Calculated properties

compound, space group, functional, result, experiment
YCoRu3B4, "P2_1/m, No. 11", r2SCAN meta-GGA, density 8.24 g/cm³; energy above competing phases 16 meV/atom; cohesive energy 6.33 eV/atom; states at Fermi level 0.09 per eV per atom, -
Zr3As, "Pnma, No. 62", r2SCAN meta-GGA, density 6.91 g/cm³; energy above competing phases 32 meV/atom; cohesive energy 5.79 eV/atom; states at Fermi level 0.90 per eV per atom, -
NaVMoO6, "P1, No. 1", r2SCAN meta-GGA, density 4.00 g/cm³; energy above competing phases 58 meV/atom; cohesive energy 5.42 eV/atom, -
YIrC, P42/mmc, r²SCAN+rVV10, density 9.95 g/cm³; cohesive energy 7.16 eV/atom; states at Fermi level 0.399 per eV per atom, -
Y4C2SeI2, "P-3m1, No. 164", r²SCAN+rVV10, density 5.53 g/cm³; cohesive energy 5.57 eV/atom, -
BaSr3N2Br2, Pm, GGA-PBEsol, density 4.886 g/cm³; mean distance to the nearest neighbour 2.771 Å; lattice constant a 6.830 Å; lattice constant b 3.933 Å; lattice constant c 7.780 Å; β of the conventional cell 107.0 °, -
LiPdIn2, Fm-3m, GGA-PBEsol, density 8.245 g/cm³; mean distance to the nearest neighbour 2.820 Å; lattice constant a 6.513 Å; mean distance from the In site to its 8 nearest neighbours 2.820 Å, -
cubic perovskite CsHgF3, "Pm-3m, No. 221", r²SCAN+rVV10, density 6.85 g/cm³; energy above competing phases -21 meV/atom; cohesive energy 3.09 eV/atom, -
LiBaPo3, Cmcm, r²SCAN+rVV10, density 7.42 g/cm³; energy above competing phases 10 meV/atom; cohesive energy 3.28 eV/atom; states at Fermi level 0.15 per eV per atom, -
HfCdAs2, "P-4m2, No. 115", r2SCAN meta-GGA, density 6.55 g/cm³; energy above competing phases 232 meV/atom; cohesive energy 3.73 eV/atom, -
Zr6MoSb2, "P-62m, No. 189", GGA-PBEsol, density 7.68 g/cm³; states at Fermi level 0.61 per eV per atom, -
yttrium tribromide, "R-3, No. 148", r²SCAN+rVV10, density 3.99 g/cm³; energy above competing phases -245 meV/atom; cohesive energy 4.33 eV/atom, "density = 3.95 g/cm³ (FeCl3 type), cohesive energy = 4.12 eV per atom (heats of formation)"